Calculated properties

r²SCAN run on AlZnPd₆ (P4/mmm, no. 123) finished: unscreened Drude ħω_p = 5.64 eV, unscreened plasma energy (minimum over polarisation directions) = 5.44 eV, localized surface plasmon resonance quality factor −ε_1/ε_2 at 633 nm = 0.10, total solar absorptance of an opaque surface = 34 %, visible light transmittance of a 10 nm film = 18 %, spectral extent of optical hyperbolicity = 0.00 eV
r²SCAN run on SrGeSeO6 (P312) finished: oxygen 2p occupation number per atom = 5.0, VBM-referenced center of mass of the occupied O 2p partial DOS = -2.11 eV
GGA-PBEsol run on RuK₂O₂F₄ (C2/m, no. 12), Cl-on-O substitution, 1 out of 8 (remark: doubtful: differences from other cells or methods may come from unequal k-meshes, smearings or other settings) finished: largest on-site spin moment = 1.389 Bohr magnetons
r²SCAN run on Cd₃Ru–amorphous ZrO₂ interface (remark: a learned potential made the glass; this method failed a lab check: effective work function on HfO₂) finished: EWF = 3.834 eV